DFT results

Within HSE, PbHfSiO5 (C2/c) is found to have a unit-cell volume of 435.1 Å³, a number of formula units Z of 4 and a volume per atom of 13.60 Å³. Within vdW-DF3-opt2, Cu2InAlSe4 (I-4) is found to have a unit-cell volume of 370.4 Å³ and a number of formula units Z of 2. V4W3Cr2 (C2/m) was studied in r²SCAN, where its unit-cell volume (18 atoms) equals 245.9 Å³. Within GGA-PBEsol, Sr2SiH8 (C2/m) is found to have a unit-cell volume (Z = 2) of 279.3 Å³ and a volume per atom of 12.70 Å³.